BeHfRb₂Se₄ (Fddd) was studied in r2SCAN+rVV10, where its Be quadrupolar coupling magnitude equals 0.112 MHz, its highest nuclear quadrupole resonance frequency of beryllium equals 0.056 MHz, its electric field gradient Vzz at Hf equals -12.4 ×10²¹ V/m², its Hf quadrupolar asymmetry parameter ηQ equals 0.46, its Hf quadrupolar coupling magnitude equals 1010 MHz and its highest nuclear quadrupole resonance frequency of hafnium equals 212 MHz. Ba₂CaO₆Sb (R3̄) was studied in r²SCAN, where its Ca quadrupolar coupling magnitude equals 0.061 MHz, its highest nuclear quadrupole resonance frequency of calcium equals 0.013 MHz, its electric field gradient Vzz at Sb equals 0.06 ×10²¹ V/m², its Sb quadrupolar asymmetry parameter ηQ equals 0.00, its Sb quadrupolar coupling magnitude equals 0.744 MHz and its highest nuclear quadrupole resonance frequency of antimony equals 0.223 MHz. Hf3Ta3FeGa2 (P-62m) was studied in r²SCAN, where its Ga quadrupolar coupling magnitude equals 37.9 MHz and its highest nuclear quadrupole resonance frequency of gallium equals 19.0 MHz. Within r²SCAN, CaMgZn₁₀ (Pmmm) is found to have a Mg quadrupolar coupling magnitude of 4.49 MHz and a highest nuclear quadrupole resonance frequency of magnesium of 1.34 MHz. Ti8AlSb2 (C2/m) was studied in r²SCAN, where its Sb quadrupolar coupling magnitude equals 78.9 MHz and its highest nuclear quadrupole resonance frequency of antimony equals 23.5 MHz. MoNi (P2₁/m) was studied in r²SCAN, where its Ni quadrupolar coupling magnitude equals 2.42 MHz and its highest nuclear quadrupole resonance frequency of nickel equals 1.38 MHz. AgIn₃La₃Pd₂ (P6̄2m) was studied in r²SCAN, where its Pd quadrupolar coupling magnitude equals 270 MHz, its highest nuclear quadrupole resonance frequency of palladium equals 81.0 MHz, its electric field gradient Vzz at Ag equals 1.62 ×10²¹ V/m², its Ag quadrupolar asymmetry parameter ηQ equals 0.00, its electric field gradient Vzz at In equals -8.36 ×10²¹ V/m² and its In quadrupolar asymmetry parameter ηQ equals 0.32. Within r²SCAN, double perovskite La₂NaO₆Ta is found to have a La quadrupolar coupling magnitude of 66.6 MHz, a highest nuclear quadrupole resonance frequency of lanthanum of 13.9 MHz, an electric field gradient Vzz at Ta of -5.91 ×10²¹ V/m², a Ta quadrupolar asymmetry parameter ηQ of 0.99, a Ta quadrupolar coupling magnitude of 453 MHz and a highest nuclear quadrupole resonance frequency of tantalum of 86.9 MHz. Ti9Ga2Al (P4/mmm) was studied in r²SCAN, where its Al quadrupolar coupling magnitude equals 0.960 MHz and its highest nuclear quadrupole resonance frequency of aluminum equals 0.288 MHz. F₆GaGd (R3̄) was studied in r²SCAN, where its Ga quadrupolar coupling magnitude equals 1.32 MHz, its highest nuclear quadrupole resonance frequency of gallium equals 0.658 MHz, its electric field gradient Vzz at F equals 9.54 ×10²¹ V/m² and its F quadrupolar asymmetry parameter ηQ equals 0.11. Within r²SCAN, EuH₆LaNa (P3) is found to have a La quadrupolar coupling magnitude of 43.7 MHz, a highest nuclear quadrupole resonance frequency of lanthanum of 9.37 MHz, an electric field gradient Vzz at Eu of -2.01 ×10²¹ V/m², a Eu quadrupolar asymmetry parameter ηQ of 0.00, a Eu quadrupolar coupling magnitude of 43.9 MHz and a highest nuclear quadrupole resonance frequency of europium of 13.2 MHz. Ti6ZnC (R-3) was studied in r²SCAN, where its Zn quadrupolar coupling magnitude equals 1.32 MHz, its highest nuclear quadrupole resonance frequency of zinc equals 0.395 MHz, its electric field gradient Vzz at C equals -0.11 ×10²¹ V/m² and its C quadrupolar asymmetry parameter ηQ equals 0.00. Within r²SCAN, Cr₂Si₆Ti (C222) is found to have a Cr quadrupolar coupling magnitude of 6.63 MHz and a highest nuclear quadrupole resonance frequency of chromium of 3.71 MHz. Ta2Nb3Mo2 (C2/m) was studied in r²SCAN, where its Mo quadrupolar coupling magnitude equals 0.746 MHz and its highest nuclear quadrupole resonance frequency of molybdenum equals 0.210 MHz. P₂RhRuSr (I4̄m2) was studied in r²SCAN, where its Ru quadrupolar coupling magnitude equals 13.2 MHz, its highest nuclear quadrupole resonance frequency of ruthenium equals 3.97 MHz, its electric field gradient Vzz at Rh equals 3.02 ×10²¹ V/m², its Rh quadrupolar asymmetry parameter ηQ equals 0.00, its electric field gradient Vzz at P equals -2.16 ×10²¹ V/m² and its P quadrupolar asymmetry parameter ηQ equals 0.87. GeHfSe (P4/nmm) was studied in r²SCAN, where its Ge quadrupolar coupling magnitude equals 68.5 MHz, its highest nuclear quadrupole resonance frequency of germanium equals 11.4 MHz, its electric field gradient Vzz at Se equals -3.57 ×10²¹ V/m² and its Se quadrupolar asymmetry parameter ηQ equals 0.00. AlMnRb₂Se₄ (Fddd) was studied in r2SCAN+rVV10, where its Mn quadrupolar coupling magnitude equals 3.96 MHz, its highest nuclear quadrupole resonance frequency of manganese equals 1.10 MHz, its electric field gradient Vzz at Al equals 0.64 ×10²¹ V/m², its Al quadrupolar asymmetry parameter ηQ equals 0.71, its Al quadrupolar coupling magnitude equals 2.26 MHz and its highest nuclear quadrupole resonance frequency of aluminum equals 0.628 MHz. Na3Li3Fe2F12 (Ia-3d) was studied in r2SCAN+U, where its Li quadrupolar coupling magnitude equals 0.028 MHz, its highest nuclear quadrupole resonance frequency of lithium equals 0.014 MHz, its electric field gradient Vzz at Fe equals -1.68 ×10²¹ V/m², its Fe quadrupolar asymmetry parameter ηQ equals 0.00, its electric field gradient Vzz at F equals 5.91 ×10²¹ V/m² and its F quadrupolar asymmetry parameter ηQ equals 0.13. Within r²SCAN, F₇SbSr (P1̄) is found to have a Sb quadrupolar coupling magnitude of 75.6 MHz and a highest nuclear quadrupole resonance frequency of antimony of 22.6 MHz. Within r²SCAN, B₂MoTi₂ (P4/mbm) is found to have a Mo quadrupolar coupling magnitude of 5.67 MHz, a highest nuclear quadrupole resonance frequency of molybdenum of 1.70 MHz, an electric field gradient Vzz at B of 0.62 ×10²¹ V/m², a B quadrupolar asymmetry parameter ηQ of 0.16, a B quadrupolar coupling magnitude of 0.605 MHz and a highest nuclear quadrupole resonance frequency of boron of 0.304 MHz. CaMgSr (I4mm) was studied in r²SCAN, where its Ca quadrupolar coupling magnitude equals 0.444 MHz, its highest nuclear quadrupole resonance frequency of calcium equals 0.095 MHz, its electric field gradient Vzz at Mg equals 0.12 ×10²¹ V/m², its Mg quadrupolar asymmetry parameter ηQ equals 0.00, its Mg quadrupolar coupling magnitude equals 0.595 MHz and its highest nuclear quadrupole resonance frequency of magnesium equals 0.179 MHz. Within r²SCAN, GePdU (Pnma) is found to have a Ge quadrupolar coupling magnitude of 18.0 MHz and a highest nuclear quadrupole resonance frequency of germanium of 2.98 MHz. Within r²SCAN, Ir₂ScTi (P4/mmm) is found to have a Ti quadrupolar coupling magnitude of 1.44 MHz and a highest nuclear quadrupole resonance frequency of titanium of 0.309 MHz. AsNiTi (P6̄2m) was studied in r²SCAN, where its Ni quadrupolar coupling magnitude equals 1.76 MHz and its highest nuclear quadrupole resonance frequency of nickel equals 0.968 MHz. Within r2SCAN+U, CsF₅NiPd (Imma) is found to have a Ni quadrupolar coupling magnitude of 6.06 MHz and a highest nuclear quadrupole resonance frequency of nickel of 3.10 MHz. Within r²SCAN, InOTiZr₂ (P4/mmm) is found to have a Ti quadrupolar coupling magnitude of 24.8 MHz, a highest nuclear quadrupole resonance frequency of titanium of 5.31 MHz, an electric field gradient Vzz at In of -3.14 ×10²¹ V/m², an In quadrupolar asymmetry parameter ηQ of 0.00, an In quadrupolar coupling magnitude of 58.6 MHz and a highest nuclear quadrupole resonance frequency of indium of 9.76 MHz. Within r2SCAN+rVV10, C5H5NO3SZn (P21/c) is found to have a Zn quadrupolar coupling magnitude of 7.92 MHz, a highest nuclear quadrupole resonance frequency of zinc of 2.30 MHz, an electric field gradient Vzz at S of -21.2 ×10²¹ V/m², a S quadrupolar asymmetry parameter ηQ of 0.02, a S quadrupolar coupling magnitude of 35.6 MHz and a highest nuclear quadrupole resonance frequency of sulfur of 17.8 MHz. CuNi₃S₈ (R3̄) was studied in r²SCAN, where its Ni quadrupolar coupling magnitude equals 5.24 MHz and its highest nuclear quadrupole resonance frequency of nickel equals 2.74 MHz. GaTcTi₂ (P4/mmm) was studied in r²SCAN, where its Tc quadrupolar coupling magnitude equals 20.3 MHz, its highest nuclear quadrupole resonance frequency of technetium equals 3.38 MHz, its electric field gradient Vzz at Ga equals -2.55 ×10²¹ V/m², its Ga quadrupolar asymmetry parameter ηQ equals 0.00, its Ga quadrupolar coupling magnitude equals 10.5 MHz and its highest nuclear quadrupole resonance frequency of gallium equals 5.26 MHz. BrMgO₂Sb (P2₁/m) was studied in r2SCAN+rVV10, where its Sb quadrupolar coupling magnitude equals 380 MHz, its highest nuclear quadrupole resonance frequency of antimony equals 113 MHz, its electric field gradient Vzz at Br equals 13.9 ×10²¹ V/m², its Br quadrupolar asymmetry parameter ηQ equals 0.05, its Br quadrupolar coupling magnitude equals 104 MHz and its highest nuclear quadrupole resonance frequency of bromine equals 52.0 MHz. Within r2SCAN+U, AlCu₂F₆ (Pnnm) is found to have an Al quadrupolar coupling magnitude of 1.64 MHz and a highest nuclear quadrupole resonance frequency of aluminum of 0.490 MHz. Within r²SCAN, CGe₂La₂Mo₂ (C2/m) is found to have a Mo quadrupolar coupling magnitude of 4.66 MHz, a highest nuclear quadrupole resonance frequency of molybdenum of 1.32 MHz, an electric field gradient Vzz at Ge of 10.5 ×10²¹ V/m², a Ge quadrupolar asymmetry parameter ηQ of 0.01, a Ge quadrupolar coupling magnitude of 49.7 MHz and a highest nuclear quadrupole resonance frequency of germanium of 8.29 MHz.